formula  symmetry  functional  remark  result
IrTa3W2CN3  Pmm2, orthorhombic  GGA-PBEsol  -  unit cell volume 229.0 Å³; number of atoms in the cell 20; volume per atom 11.45 Å³
Zn2Hg2SeTe3  Pm, monoclinic  Stillinger-Weber (force field)  -  volume of the conventional unit cell 236.2 Å³; number of formula units Z 1
InBi2Se4  R-3m, rhombohedral  r2SCAN+D4+SOC  -  unit cell volume (hexagonal axes) 585.1 Å³; number of formula units Z 3
CdHgSe2  P3m1, trigonal  GGA-PBEsol  -  volume of the conventional unit cell 228.1 Å³; number of formula units Z 2
PtCu5  P-3m1, trigonal  EAM (force field)  -  cell volume 73.07 Å³; number of atoms in the cell 6; volume per atom 12.18 Å³
Y3RhAl3Sn2  P-62m, hexagonal  HSE  -  cell volume (9 atoms) 194.8 Å³
MgZrCl3  Cmcm, orthorhombic  GGA-PBEsol  doubtful: a missing or small moment may come from starting with too little spin, or none  conventional cell volume (20 atoms) 395.7 Å³; volume per atom 19.79 Å³
Cr5B3  I4/mcm, tetragonal  HISS  -  unit-cell volume (32 atoms) 279.3 Å³
ZrTi3Au4In8  I4/mmm, tetragonal  SOGGA  -  unit cell volume 602.9 Å³; number of atoms in the cell 32
Pt2BiSb  Pmma, orthorhombic  r2SCAN+rVV10  -  conventional cell volume (Z = 4) 346.7 Å³
Rb2Ge2PAs  P3m1  PET-MAD-S 1.6 (machine-learned potential)  -  unit cell volume 167.1 Å³; number of formula units Z 1; volume per atom 27.86 Å³
InB3N4  Imm2  PBE+D3(BJ)  -  unit cell volume 182.5 Å³; number of formula units Z 2
Ca2AlVO6  P21/c, monoclinic  r2SCANh  -  unit-cell volume (20 atoms) 203.2 Å³; volume per atom 10.16 Å³
GeHf2N4  Pm  PET-OMAD-S (machine-learned potential)  -  unit cell volume (Z = 2) 205.9 Å³
YCuPb5  P4/mmm  r2SCAN+rVV10+SOC  -  unit-cell volume (Z = 1) 187.6 Å³; volume per atom 26.80 Å³
Ag4MoWO8  F-43m, cubic  GGA-PBEsol  -  unit-cell volume 790.2 Å³; number of atoms in the cell 56
Y4GeN3  P63/mmc  r²SCAN  -  unit cell volume (16 atoms) 270.2 Å³
Y2Sc2GaN5  R3m, rhombohedral  PET-OMAD-S (machine-learned potential)  -  volume of the unit cell (hexagonal axes, 30 atoms) 360.5 Å³
ZrTiN2  C2/m  SCAN+rVV10  -  unit cell volume (8 atoms) 86.01 Å³
Fe2AlB2  Cmmm, orthorhombic  r²SCAN  -  volume of the conventional unit cell 90.60 Å³; number of atoms in the cell 10
CaCu2AlS4  I-42m, tetragonal  r²SCAN  -  cell volume V 300.5 Å³; number of formula units Z 2; volume per atom 18.78 Å³
NiAg3  P4/mmm, tetragonal  PET-OMat-S (machine-learned potential)  -  unit cell volume (4 atoms) 63.65 Å³
CsLiNpS3  Cmcm, orthorhombic  r2SCAN+rVV10  -  cell volume V (Z = 4) 638.4 Å³
In3AlN3As  P3m1, trigonal  r²SCAN  -  unit cell volume 136.7 Å³; number of atoms in the cell 8; volume per atom 17.09 Å³
Ti6VCrMn8  I4/mmm  r²SCAN  -  cell volume V (Z = 2) 400.6 Å³
Sr4RhNbO8  C2/m, monoclinic  MACE-MPA-0 (machine-learned potential)  -  unit cell volume (Z = 2) 412.7 Å³
KRbSn2O3  R-3m, rhombohedral  HSE  -  volume of the unit cell (hexagonal axes, Z = 3) 475.7 Å³; volume per atom 22.65 Å³
MoWRu4Ni4  Amm2, orthorhombic  optB88-vdW  -  unit-cell volume 263.0 Å³; number of atoms in the cell 20
Co2PdO4  P-3m1  r²SCAN  -  volume of the conventional unit cell 71.12 Å³; number of atoms in the cell 7
GeSi3O8  Cmmm  rigid-ion Morse (force field)  -  volume of the unit cell 206.7 Å³; number of formula units Z 2
ZrNbVGe6  P2, monoclinic  r2SCAN+SOC  -  conventional cell volume (Z = 1) 146.2 Å³; volume per atom 16.24 Å³
Mg3Sc2O6  R3m, rhombohedral  GGA-PBEsol  -  cell volume (hexagonal axes, Z = 3) 398.9 Å³; volume per atom 12.09 Å³